Simulation summary

r²SCAN+SOC gives CdZnTe2 (R3m) a thermopower S (undoped, T = 600 K) of -547 μV/K and a thermopower S (undoped, T = 900 K) of -369 μV/K. r²SCAN+SOC gives SnTeSe$_4$ (P2/m, #10) (remark: The undoped crystal's own electrons and holes change the coefficient by 10 μV/K or more up to 10²⁰ per cm³ at 300 K, up to 10²⁰ at 600 K and up to 10²¹ at 900 K, and the second set's often at heavier doping and lower temperature too. Those values hang on the overlap, and on giving electrons and holes the same relaxation time. r2SCAN can close a real gap. HSE06 gives these bands a gap of 0.22 eV) an undoped Seebeck coefficient along the best-conducting direction at room temperature of 62 μV/K, an undoped Seebeck coefficient along the best-conducting direction at 600 K of 47 μV/K, an undoped Seebeck coefficient along the best-conducting direction at 900 K of 35 μV/K, a Seebeck coefficient α without doping (second most conductive axis, T = 300 K) of 55 μV/K, a Seebeck coefficient α without doping (second most conductive axis, T = 600 K) of 75 μV/K and a Seebeck coefficient α without doping (second most conductive axis, T = 900 K) of 61 μV/K. r²SCAN+SOC predicts that Pt3In7 (Im-3m) (remark: The undoped crystal's own electrons and holes change the coefficient by 10 μV/K or more up to 10²¹ per cm³ at 300 K, up to 10²¹ at 600 K and up to 10²¹ at 900 K, and the second set's often at heavier doping and lower temperature too. Those values, of which some even have their sign reversed, hang on the overlap, and on giving electrons and holes the same relaxation time. HSE06 gives these bands no gap) has a thermopower S (undoped, T = 300 K) of 0 μV/K, a thermopower S (undoped, T = 600 K) of -2 μV/K and a thermopower S (undoped, T = 900 K) of -2 μV/K. r²SCAN+SOC predicts that Cu$_2$BaO$_4$ (I4$_1$/a, #88) (remark: The undoped crystal's own electrons and holes change the coefficient by 10 μV/K or more up to 10¹⁸ per cm³ at 600 K and up to 10²⁰ at 900 K, and the second set's often at heavier doping and lower temperature too. Those values hang on the gap, and on giving electrons and holes the same relaxation time. r2SCAN usually makes a gap too narrow. HSE06 gives these bands a gap of 2.22 eV; The holes are so heavy that they may hop rather than move in bands, which the calculation assumes) has a thermopower S (undoped, T = 600 K) of 219 μV/K and a thermopower S (undoped, T = 900 K) of 105 μV/K. HSE06+SOC gives MoZnN$_2$ (P6$_3$mc, #186) an intrinsic S$_{aa}$(600 K) of -48 μV/K, an intrinsic S$_{aa}$(900 K) of -47 μV/K, an undoped thermopower at 600 K with ∇T along c of -230 μV/K and an undoped thermopower at 900 K with ∇T along c of -190 μV/K. r²SCAN+SOC gives Li$_2$KAs (Pmmn, #59) a thermopower S (undoped, T = 600 K) of -342 μV/K and a thermopower S (undoped, T = 900 K) of -262 μV/K. r²SCAN+SOC gives Bi$_2$Ba$_3$O$_6$ (I4/mmm, #139) (remark: The undoped crystal's own electrons and holes change the coefficient by 10 μV/K or more up to 10¹⁸ per cm³ at 600 K and up to 10¹⁹ at 900 K, and the second set's often at heavier doping and lower temperature too. Those values hang on the gap, and on giving electrons and holes the same relaxation time. r2SCAN usually makes a gap too narrow. HSE06 gives these bands a gap of 1.00 eV) an intrinsic S$_{aa}$(600 K) of 233 μV/K, an intrinsic S$_{aa}$(900 K) of 168 μV/K, an undoped thermopower at 600 K with ∇T along c of -565 μV/K and an undoped thermopower at 900 K with ∇T along c of -338 μV/K. r²SCAN+SOC gives Sc$_2$GeS$_4$ (Pnma, #62) an intrinsic S$_{aa}$(900 K) of -594 μV/K. r²SCAN+SOC gives AlSr$_2$SiP (P2$_1$/m, #11) (remark: The undoped crystal's own electrons and holes change the coefficient by 10 μV/K or more up to 10¹⁸ per cm³ at 600 K and up to 10¹⁹ at 900 K, and the second set's often at heavier doping and lower temperature too. Those values hang on the gap, and on giving electrons and holes the same relaxation time. r2SCAN usually makes a gap too narrow. HSE06 gives these bands a gap of 0.73 eV) a S (undoped, third-best conducting axis, 600 K) of -45 μV/K and a S (undoped, third-best conducting axis, 900 K) of -53 μV/K. HSE06+SOC gives In$_2$Ca$_2$S$_5$ (P$\bar{3}$m1, #164) an intrinsic S$_{aa}$(900 K) of -602 μV/K and an undoped thermopower at 900 K with ∇T along c of -944 μV/K. HSE06+SOC gives monoclinic As$_2$Te$_3$ an undoped Seebeck coefficient along the best-conducting direction at room temperature of -457 μV/K, an undoped Seebeck coefficient along the best-conducting direction at 600 K of -262 μV/K, an undoped Seebeck coefficient along the best-conducting direction at 900 K of -192 μV/K, a Seebeck coefficient α without doping (second most conductive axis, T = 300 K) of 190 μV/K, a Seebeck coefficient α without doping (second most conductive axis, T = 600 K) of 44 μV/K and a Seebeck coefficient α without doping (second most conductive axis, T = 900 K) of -68 μV/K. r²SCAN+SOC predicts that BaCdSbF (P4/nmm) (remark: The undoped crystal's own electrons and holes change the coefficient by 10 μV/K or more up to 10¹⁹ per cm³ at 600 K and up to 10¹⁹ at 900 K, and the second set's often at heavier doping and lower temperature too. Those values, of which some even have their sign reversed, hang on the gap, and on giving electrons and holes the same relaxation time. r2SCAN usually makes a gap too narrow. HSE06 gives these bands a gap of 0.65 eV) has a thermopower S (undoped, T = 300 K) of -234 μV/K, a thermopower S (undoped, T = 600 K) of -162 μV/K and a thermopower S (undoped, T = 900 K) of -124 μV/K. r²SCAN+SOC gives Cd$_2$SrP$_2$ (P$\bar{3}$m1, #164) an intrinsic S$_{aa}$(600 K) of -606 μV/K, an intrinsic S$_{aa}$(900 K) of -403 μV/K, an undoped thermopower at 600 K with ∇T along c of 333 μV/K and an undoped thermopower at 900 K with ∇T along c of 332 μV/K. r²SCAN+SOC predicts that hexagonal TiB$_2$ (remark: The undoped crystal's own electrons and holes change the coefficient by 10 μV/K or more up to 10²¹ per cm³ at 300 K, up to 10²¹ at 600 K and up to 10²¹ at 900 K, and the second set's often at heavier doping and lower temperature too. Those values, of which some even have their sign reversed, hang on the overlap, and on giving electrons and holes the same relaxation time. r2SCAN can close a real gap) has a thermopower S (undoped, T = 300 K) of -18 μV/K, a thermopower S (undoped, T = 600 K) of -35 μV/K and a thermopower S (undoped, T = 900 K) of -46 μV/K. HSE06+SOC gives ZrGeTe$_3$Se (Cmc2$_1$, #36) a thermopower S (undoped, T = 600 K) of -12 μV/K and a thermopower S (undoped, T = 900 K) of 1 μV/K. HSE06+SOC gives InLaOSe$_2$ (P4/nmm, #129) a thermopower S (undoped, T = 900 K) of -111 μV/K. HSE06+SOC predicts that wurtz-stannite CdAg$_2$GeS$_4$ has a thermopower S (undoped, T = 900 K) of -715 μV/K. HSE06+SOC predicts that Ca$_2$Ge (Pnma, #62) has a thermopower S (undoped, T = 600 K) of -131 μV/K and a thermopower S (undoped, T = 900 K) of -135 μV/K. r²SCAN+SOC gives Ba2ZnAsN (P21/m) (remark: The undoped crystal's own electrons and holes change the coefficient by 10 μV/K or more up to 10¹⁸ per cm³ at 900 K, and the second set's often at heavier doping and lower temperature too. Those values hang on the gap, and on giving electrons and holes the same relaxation time. r2SCAN usually makes a gap too narrow. HSE06 gives these bands a gap of 1.31 eV) a thermopower S (undoped, T = 600 K) of 295 μV/K and a thermopower S (undoped, T = 900 K) of 178 μV/K. r²SCAN+SOC predicts that BiIrTe (P213) (remark: The undoped crystal's own electrons and holes change the coefficient by 10 μV/K or more up to 10¹⁸ per cm³ at 600 K and up to 10¹⁹ at 900 K, and the second set's often at heavier doping and lower temperature too. Those values hang on the gap, and on giving electrons and holes the same relaxation time. r2SCAN usually makes a gap too narrow. HSE06 gives these bands a gap of 0.86 eV) has a thermopower S (undoped, T = 300 K) of 142 μV/K, a thermopower S (undoped, T = 600 K) of 89 μV/K and a thermopower S (undoped, T = 900 K) of 21 μV/K. r²SCAN+SOC gives Ba$_2$GeP$_2$ (P2$_1$/c, #14) (remark: The undoped crystal's own electrons and holes change the coefficient by 10 μV/K or more up to 10¹⁸ per cm³ at 600 K and up to 10¹⁹ at 900 K, and the second set's often at heavier doping and lower temperature too. Those values, of which some even have their sign reversed, hang on the gap, and on giving electrons and holes the same relaxation time. r2SCAN usually makes a gap too narrow. HSE06 gives these bands a gap of 0.94 eV) a thermopower S (undoped, T = 600 K) of -276 μV/K and a thermopower S (undoped, T = 900 K) of -223 μV/K. r²SCAN+SOC gives Cd$_2$BaGe$_2$ (I4/mmm, #139) (remark: The undoped crystal's own electrons and holes change the coefficient by 10 μV/K or more up to 10²¹ per cm³ at 300 K, up to 10²¹ at 600 K and up to 10²¹ at 900 K, and the second set's often at heavier doping and lower temperature too. Those values, of which some even have their sign reversed, hang on the overlap, and on giving electrons and holes the same relaxation time. r2SCAN can close a real gap) an intrinsic S$_{aa}$(300 K) of 4 μV/K, an intrinsic S$_{aa}$(600 K) of 6 μV/K, an intrinsic S$_{aa}$(900 K) of 5 μV/K, an undoped thermopower at room temperature with ∇T along c of -6 μV/K, an undoped thermopower at 600 K with ∇T along c of -21 μV/K and an undoped thermopower at 900 K with ∇T along c of -39 μV/K. r²SCAN+SOC predicts that NiZr$_2$P$_2$ (P6$_3$/mmc, #194) (remark: The undoped crystal's own electrons and holes change the coefficient by 10 μV/K or more up to 10²¹ per cm³ at 300 K, up to 10²¹ at 600 K and up to 10²¹ at 900 K, and the second set's often at heavier doping and lower temperature too. Those values, of which some even have their sign reversed, hang on the overlap, and on giving electrons and holes the same relaxation time. r2SCAN can close a real gap. HSE06 gives these bands no gap) has a thermopower S (undoped, T = 300 K) of -12 μV/K, a thermopower S (undoped, T = 600 K) of -23 μV/K and a thermopower S (undoped, T = 900 K) of -29 μV/K. r²SCAN+SOC predicts that GeAs$_2$Te$_4$ (R$\bar{3}$m, #166) (remark: The undoped crystal's own electrons and holes change the coefficient by 10 μV/K or more up to 10¹⁸ per cm³ at 300 K, up to 10¹⁹ at 600 K and up to 10²⁰ at 900 K, and the second set's often at heavier doping and lower temperature too. Those values, of which some even have their sign reversed, hang on the gap, and on giving electrons and holes the same relaxation time. r2SCAN usually makes a gap too narrow. HSE06 gives these bands a gap of 0.31 eV) has an undoped thermopower at room temperature with ∇T along c of 230 μV/K and an undoped thermopower at 600 K with ∇T along c of 148 μV/K. r²SCAN+SOC predicts that Rb$_2$Te$_5$ (C2/m, #12) (remark: The undoped crystal's own electrons and holes change the coefficient by 10 μV/K or more up to 10¹⁸ per cm³ at 600 K and up to 10¹⁹ at 900 K, and the second set's often at heavier doping and lower temperature too. Those values, of which some even have their sign reversed, hang on the gap, and on giving electrons and holes the same relaxation time. r2SCAN usually makes a gap too narrow. HSE06 gives these bands a gap of 0.76 eV) has an undoped Seebeck coefficient along the best-conducting direction at room temperature of -806 μV/K, an undoped Seebeck coefficient along the best-conducting direction at 600 K of -515 μV/K, an undoped Seebeck coefficient along the best-conducting direction at 900 K of -384 μV/K, a Seebeck coefficient α without doping (second most conductive axis, T = 300 K) of 746 μV/K, a Seebeck coefficient α without doping (second most conductive axis, T = 600 K) of 465 μV/K and a Seebeck coefficient α without doping (second most conductive axis, T = 900 K) of 366 μV/K. HSE06+SOC gives Sn$_2$Ru$_3$Ta$_2$ (R3m, #160) a thermopower S (undoped, T = 600 K) of -231 μV/K and a thermopower S (undoped, T = 900 K) of -81 μV/K. r²SCAN+SOC gives Zn4(P2S6)3 (C2/m) a thermopower S (undoped, T = 900 K) of 354 μV/K. r²SCAN+SOC predicts that Bi$_2$AlLiRb$_2$ (Ibam, #72) (remark: The undoped crystal's own electrons and holes change the coefficient by 10 μV/K or more up to 10¹⁸ per cm³ at 600 K and up to 10¹⁹ at 900 K, and the second set's often at heavier doping and lower temperature too. Those values hang on the gap, and on giving electrons and holes the same relaxation time. r2SCAN usually makes a gap too narrow. HSE06 gives these bands a gap of 0.55 eV) has an undoped thermopower at room temperature with ∇T along c of -383 μV/K and an undoped thermopower at 900 K with ∇T along c of -35 μV/K. HSE06+SOC predicts that Ga$_2$Th (I4$_1$/amd, #141) has a thermopower S (undoped, T = 300 K) of 0 μV/K, a thermopower S (undoped, T = 600 K) of -4 μV/K and a thermopower S (undoped, T = 900 K) of 3 μV/K. HSE06+SOC predicts that ZnCd$_2$Te$_3$ (Cc, #9) has a thermopower S (undoped, T = 900 K) of -520 μV/K. r²SCAN+SOC gives CaAs$_3$ (P$\bar{1}$, #2) (remark: The undoped crystal's own electrons and holes change the coefficient by 10 μV/K or more up to 10¹⁹ per cm³ at 300 K, up to 10²⁰ at 600 K and up to 10²⁰ at 900 K, and the second set's often at heavier doping and lower temperature too. Those values, of which some even have their sign reversed, hang on the overlap, and on giving electrons and holes the same relaxation time. r2SCAN can close a real gap) an undoped Seebeck coefficient along the best-conducting direction at room temperature of 41 μV/K, an undoped Seebeck coefficient along the best-conducting direction at 600 K of 37 μV/K, an undoped Seebeck coefficient along the best-conducting direction at 900 K of 2 μV/K, a Seebeck coefficient α without doping (second most conductive axis, T = 300 K) of -23 μV/K, a Seebeck coefficient α without doping (second most conductive axis, T = 600 K) of -46 μV/K and a Seebeck coefficient α without doping (second most conductive axis, T = 900 K) of -37 μV/K. r²SCAN+SOC gives Tl2SnAs2S6 (P-3) (remark: The undoped crystal's own electrons and holes change the coefficient by 10 μV/K or more up to 10¹⁸ per cm³ at 900 K, and the second set's often at heavier doping and lower temperature too. Those values hang on the gap, and on giving electrons and holes the same relaxation time. r2SCAN usually makes a gap too narrow. HSE06 gives these bands a gap of 1.64 eV) a thermopower S (undoped, T = 900 K) of -355 μV/K.